Within DFT (r2SCAN), the (10-1) surface of Ca2NiZn (P21/m) (ending in 2 Ca over Zn) is found to have an isotropic surface stress f (tensile positive) of 0.5 N/m.